Calculated properties

Within GGA-PBEsol, LaY$_3$Pd$_4$O$_{10}$ in No. 6 is found to have a lowest optical phonon at the zone centre (negative if imaginary) of 106.1 cm⁻¹, a mean electronic relative permittivity of 7.475 and a long-wavelength refractive index (mean over directions) of 2.734. Al$_5$PBi$_2$Sb$_2$ in No. 160 (+1.6% (0001) biaxial strain) was studied in GAM, where its lowest optical phonon at the zone centre (negative if imaginary) equals 30.21 cm⁻¹. Ti$_3$RuRh$_2$ in No. 123 was studied in PET-OMat-S (machine-learned potential), where its lowest optical phonon at the zone centre (negative if imaginary) equals 91.41 cm⁻¹. Within HSE06 hybrid DFT, NbNi$_5$ in No. 216 is found to have a lowest optical phonon at the zone centre (negative if imaginary) of 112.3 cm⁻¹. ZnAgCl$_3$ in No. 162 was studied in r2SCAN meta-GGA, where its lowest optical phonon at the zone centre (negative if imaginary) equals 21.13 cm⁻¹, its mean electronic relative permittivity equals 3.679, its long-wavelength refractive index (mean over directions) equals 1.918 and its birefringence (extraordinary less ordinary index) equals -0.128. Within GGA-PBEsol, potassium metagallate in No. 194 is found to have a lowest optical phonon at the zone centre (negative if imaginary) of 66.44 cm⁻¹, a mean electronic relative permittivity of 3.771, a long-wavelength refractive index (mean over directions) of 1.942 and a birefringence (extraordinary less ordinary index) of -0.105. calcium thioaluminate in No. 166 was studied in r2SCAN+D3(BJ), where its lowest optical phonon at the zone centre (negative if imaginary) equals 58.66 cm⁻¹. Within GGA-PBEsol, polar orthorhombic hafnia in No. 29 is found to have a lowest optical phonon at the zone centre (negative if imaginary) of 120.0 cm⁻¹, a mean lattice thermal conductivity at 300 K of 11.11 W/(m K) and a mean lattice thermal conductivity at 300 K with a single isotope of each element of 11.14 W/(m K). In the lab, HfO2 (phase not stated) shows a thermal conductivity of 1.1 W/(m K) (298 K). Within GGA-PBEsol, Lu$_2$YBiO$_6$ in No. 146 is found to have a lowest optical phonon at the zone centre (negative if imaginary) of 101.9 cm⁻¹, a mean electronic relative permittivity of 5.019, a long-wavelength refractive index (mean over directions) of 2.240 and a birefringence (extraordinary less ordinary index) of -0.060. Ca3Sb2S4Te2 in R-3m (+1.5% biaxial strain in the (0001) plane, other dimensions held) was studied in rVV10, where its lowest optical phonon at the zone centre (negative if imaginary) equals 23.18 cm⁻¹. Within GGA-PBEsol, SrTiGe in P4/nmm (on the lattice of SrMnGe) is found to have a lowest optical phonon at the zone centre (negative if imaginary) of 86.48 cm⁻¹. Within HSE06 hybrid DFT, LaGaAl in No. 187 is found to have a lowest optical phonon at the zone centre (negative if imaginary) of 84.80 cm⁻¹. Within HSE06 hybrid DFT, CaNi$_2$InZn$_2$ in No. 164 is found to have a lowest optical phonon at the zone centre (negative if imaginary) of 90.52 cm⁻¹. Within HSE06 hybrid DFT, Fe3Sn2Pb in P-6m2 is found to have a lowest optical phonon at the zone centre (negative if imaginary) of 66.19 cm⁻¹. WMo$_3$Se$_8$ in No. 187 was studied in GFN1-xTB (tight binding) (remark: doubtful: it relaxed to a cell whose proportions differ from the given one's by over 8%), where its lowest optical phonon at the zone centre (negative if imaginary) equals 11.23 cm⁻¹. Within MACE-MPA-0 (machine-learned potential), MoMnFeAl in No. 99 (+1.2% (100) biaxial strain) is found to have a lowest optical phonon at the zone centre (negative if imaginary) of 132.0 cm⁻¹. Ba$_4$CaTe$_5$ in No. 166 was studied in GGA-PBEsol, where its lowest optical phonon at the zone centre (negative if imaginary) equals 35.97 cm⁻¹, its mean electronic relative permittivity equals 6.451, its mean lattice thermal conductivity at 300 K equals 3.406 W/(m K), its lattice thermal conductivity across the c axis at 300 K equals 3.365 W/(m K), its lattice thermal conductivity along the c axis at 300 K equals 3.486 W/(m K) and its mean lattice thermal conductivity at 300 K with a single isotope of each element equals 3.461 W/(m K). InGaAs$_2$ in No. 8 (+1.5% (001) biaxial strain, out-of-plane dimension fixed) was studied in r2SCAN meta-GGA, where its lowest optical phonon at the zone centre (negative if imaginary) equals 46.27 cm⁻¹. HfNb$_3$Sn$_2$ in No. 38 was studied in r2SCAN meta-GGA, where its lowest optical phonon at the zone centre (negative if imaginary) equals 84.40 cm⁻¹. MgNiTh2N4 in Pmm2 was studied in r2SCAN meta-GGA, where its lowest optical phonon at the zone centre (negative if imaginary) equals 60.16 cm⁻¹. Within HSEsol, Ir$_2$Si in No. 225 is found to have a lowest optical phonon at the zone centre (negative if imaginary) of 156.7 cm⁻¹. Within r2SCAN meta-GGA, β-yttrium pyrosilicate (+1.5% (100) biaxial strain, out-of-plane dimension fixed) is found to have a lowest optical phonon at the zone centre (negative if imaginary) of 114.2 cm⁻¹, a mean electronic relative permittivity of 3.045 and a long-wavelength refractive index (mean over directions) of 1.745. In the lab, unstrained Y2Si2O7 (phase not stated) shows a refractive index of 1.744 (at 589 nm, greatest principal value). Sc$_4$Ni$_3$In in No. 166 was studied in HSE06 hybrid DFT, where its lowest optical phonon at the zone centre (negative if imaginary) equals -41.68 cm⁻¹. BaIrRhO$_6$ in No. 149 ([0001] axis strained uniaxially by +1%) was studied in SevenNet-0 (machine-learned potential), where its lowest optical phonon at the zone centre (negative if imaginary) equals 80.11 cm⁻¹.